MACE-MPA-0+D3(BJ) (machine-learned potential) predicts that CdGa₄O₈Zn [F4̄3m] has a unit cell volume (56 atoms) of 623.8 Å³.
DFT-r2SCAN predicts that Ag₄In₅Sr₂ [Immm] has a unit cell volume (22 atoms) of 536.8 Å³.
DFT-PBEsol predicts that CuInNi₂ [P4/mmm] has a unit cell volume of 51.02 Å³, a number of formula units Z of 1 and a volume per atom of 12.76 Å³.
DFT-PBE gives CNZr₂ [P4/mmm] a unit cell volume (4 atoms) of 50.38 Å³ and a volume per atom of 12.60 Å³.
PET-OMat-S (machine-learned potential) gives C₂CrTi₃ [P6₃/mmc] a unit cell volume (Z = 2) of 145.1 Å³.
PET-OMat-S (machine-learned potential) gives CCrMo₂N₂ [P6̄m2] a unit cell volume (Z = 1) of 58.12 Å³.
BEEF-vdW predicts that Ti4AuAg [P4/mmm] has a unit cell volume (6 atoms) of 104.9 Å³.
PET-OMAD-S (machine-learned potential) predicts that ordered Ge₁.₅Si₁.₅N₄ [R3] has a unit cell volume (hexagonal axes, 42 atoms) of 438.3 Å³ and a volume per atom of 10.44 Å³.
DFT-HSE06 predicts that Cu2ZnGeS4 [Ama2] has a unit cell volume of 603.4 Å³, a number of formula units Z of 4 and a volume per atom of 18.86 Å³.
DFT-r2SCAN predicts that La₄PdPt₃Y₆ [P1] has a unit cell volume (Z = 1) of 400.1 Å³ and a volume per atom of 28.58 Å³.
r2SCAN+U predicts that F₆Li₂Mn₂O [P1̄] has a unit cell volume of 235.2 Å³ and a number of formula units Z of 2.
PBE+U gives LaO₇Rb₂V₂ [P1̄] a unit cell volume (24 atoms) of 344.6 Å³.
DFT-r2SCAN gives Cu₂Ga₂Hg₂S₅Te [P1] a unit cell volume of 266.8 Å³ and a number of formula units Z of 1.
DFT-r2SCAN predicts that ScZrIr2 [Fm-3m] has a unit cell volume (16 atoms) of 276.9 Å³.
PW91 predicts that Cu₂Sc [I4/mmm] has a unit cell volume of 89.14 Å³ and a number of formula units Z of 2.
SCAN gives CLi [Immm] a unit cell volume of 92.49 Å³ and a number of formula units Z of 4.
DFT-r2SCAN predicts that Ba₂CaO₆W [I4/m] has a unit cell volume (Z = 2) of 296.6 Å³ and a volume per atom of 14.83 Å³.
DFT-PBEsol gives HfS₈Zr₃ [Amm2] a unit cell volume of 478.4 Å³ and a number of formula units Z of 2.
r2SCAN+U gives Ge₂LiMnO₆ [C2/c] a unit cell volume of 450.8 Å³ and a number of formula units Z of 4.
r2SCAN+U gives perovskite CoO₃Yb a unit cell volume of 202.0 Å³ and a number of atoms in the cell of 20.
MACE-MPA-0 (machine-learned potential) gives CdPt₂Sr₂ [Immm] a unit cell volume (10 atoms) of 254.5 Å³.
MS2 gives ordered AlAs₀.₅P₀.₅ [P4̄m2] a unit cell volume (4 atoms) of 86.81 Å³.
DFT-r2SCAN gives HfZn2Ge [P4/mmm] a unit cell volume of 64.27 Å³, a number of atoms in the cell of 4 and a volume per atom of 16.07 Å³.
HSEsol gives CuMg₃RbTe₄ [Pm] a unit cell volume of 317.8 Å³ and a number of atoms in the cell of 9.
DFT-r2SCAN predicts that B₂BeTi [Cmcm] has a unit cell volume (Z = 4) of 132.5 Å³.
r2SCAN+rVV10 predicts that LaPuS₄Tl₂ [P2/m] has a unit cell volume of 223.2 Å³ and a number of formula units Z of 1.
r2SCAN+rVV10 predicts that ordered Sn₀.₁₂₅Si₀.₃₇₅Ge₀.₅ [P3m1] has a unit cell volume of 183.1 Å³, a number of atoms in the cell of 8 and a volume per atom of 22.88 Å³.
r2SCAN+rVV10 predicts that Ba₂ClCsS₄Sn [I4/mcm] has a unit cell volume of 1078 Å³ and a number of atoms in the cell of 36.
SevenNet-0 (machine-learned potential) predicts that AgFeRh₂ [P4/mmm] (remark: not the ground state; doubtful: it relaxed to a cell whose proportions differ from the given one's by over 8%) has a unit cell volume (4 atoms) of 60.38 Å³.
r2SCAN+U gives CrLi₂O₄V [P2/m] a unit cell volume (8 atoms) of 70.72 Å³.
PET-OMAD-S (machine-learned potential) predicts that ilmenite-type MgGeO3 [R-3] has a unit cell volume (hexagonal axes) of 293.7 Å³ and a number of atoms in the cell of 30.
DFT-HSE06 predicts that LiAsO3 [R3c] has a unit cell volume (hexagonal axes, 30 atoms) of 252.3 Å³.